crystal	space group	theory	remark	magnetic moment [μB/formula unit]
orthorhombic Ta3VP4	Pmm2, No. 25	DFT (PBEsol)	-	0.00
trigonal SrMnTeO6	P312, No. 149	DFT (r2SCAN)	-	0.00
chalcopyrite AgFeSe2	I-42d, No. 122	r²SCAN+rVV10	-	0.00
tetragonal Au2MnGeSe4	I-42m, No. 121	vdW-DF2	another spin order may be lower	3.14